CdBi2O4 (P-1); r²SCAN; bulk modulus: 33 GPa
Rh2GaBiS6 (P21/m); r²SCAN + SOC (remark: The undoped crystal's own electrons and holes change the coefficient by 10 μV/K or more up to 10¹⁸ per cm³ at 600 K and up to 10¹⁹ at 900 K, and the second set's often at heavier doping and lower temperature too. Those values hang on the gap, and on giving electrons and holes the same relaxation time. r2SCAN usually makes a gap too narrow. HSE06 gives these bands a gap of 1.55 eV); Seebeck coefficient at zero doping and T = 600 K: -83 uV/K; Seebeck coefficient at zero doping and T = 900 K: -52 uV/K
La37.6Zr2O60.4 glass; r²SCAN+rVV10 (remark: a learned potential made the glass); gravimetric density: 6.098 g/cm3; Young's modulus (Y): 75.042 GPa; average coordination number of the cations: 6.221; avg. bond length: 2.430 Å; formation energy: -3.651 eV per atom
Ti6Sr2O13 (C2/m), (001) facet, Sr (out of SrTi) termination above O and, on the other side, O termination above Ti (out of SrTi) and O; r²SCAN+U; average surface formation energy: 1.09 J/m²; depth of empty surface states below the conduction band minimum: 0.40 eV; average tensile surface stress (τ11 + τ22)/2: 0.8 N/m
Na2UO9P2 (Pna21), missing O atom, Wyckoff 4a (0.22, 0.53, 0.25), at the chemical potential limit that most favors the defect; r²SCAN with HSE06 band edges (remark: further charges may be stable); defect formation energy E^f for a mid-gap Fermi level: 0.86 eV
Al2GaBN4 (I-4), (001) in-plane biaxial strain of -1%; SOGGA; volume per atom: 9.2 A^3/atom
Zn3Ag6Ba2 (P-62m); r²SCAN; ħω_p (intraband, unscreened): 4.07 eV; position of the lowest plasmon resonance: 7.78 eV; plasmonic FOM (−Re ε/Im ε) at 633 nm: 0.74; solar absorptance αs (opaque): 33 %; visible light transmission (VLT) through a 10 nm film: 29 %; hyperbolic spectral bandwidth Δ(ħω): 0.00 eV
TiHf2N (Immm), (103) facet; r²SCAN; surface energy: 1.92 J/m²
Cs2CO3 (P21/c); r²SCAN; one-dimensional r.m.s. amplitude of vibration of cesium atoms at 298 K: 0.171 Å; one-dimensional r.m.s. amplitude of vibration of carbon atoms at 298 K: 0.155 Å; one-dimensional r.m.s. amplitude of vibration of oxygen atoms at 298 K: 0.214 Å
BiK5O5 (C2); r²SCAN; volume per atom: 19.8 A^3/atom
Al6Cu6Hf (Immm); r²SCAN; formation enthalpy: -0.34 eV per atom
Zn3LaAl2 (P6/mmm); r²SCAN; volume per atom: 18.6 A^3/atom